Crystal	Space group	Functional	Remark	Result
AuCl	I41/amd, #141	r2SCAN+rVV10	has imaginary modes	frequency of the most unstable phonon mode -18 1/cm; ω_max 331 1/cm
La2Ti3VO10	C222, #21	r2SCAN+U	has imaginary modes	frequency of the most unstable phonon mode -105 1/cm
Ge2AsS2	C2/m	r2SCAN+rVV10	has imaginary modes	frequency of the most unstable phonon mode -127 1/cm; ω_max 351 1/cm
LaTiO2N	I212121	r2SCAN meta-GGA	has imaginary modes	frequency of the most unstable phonon mode -68 1/cm; ω_max 888 1/cm; frequency of the highest longitudinal optical (LO) mode at the Γ point 888 1/cm
Y2AuO4	I4/mmm	r2SCAN meta-GGA	has imaginary modes	frequency of the most unstable phonon mode -286 1/cm
BiScWO6	P-31c, #163	r2SCAN meta-GGA	has imaginary modes	frequency of the most unstable phonon mode -80 1/cm; ω_max 796 1/cm
LaPt4In	F-43m	r2SCAN meta-GGA	has imaginary modes	frequency of the most unstable phonon mode -11 1/cm; ω_max 218 1/cm
Sr2GaNbO6	Fm-3m, #225	r2SCAN meta-GGA	has imaginary modes	frequency of the most unstable phonon mode -95 1/cm; ω_max 851 1/cm
Ba2Ta2O7	Imma, #74	r2SCAN meta-GGA	has imaginary modes	frequency of the most unstable phonon mode -37 1/cm; ω_max 847 1/cm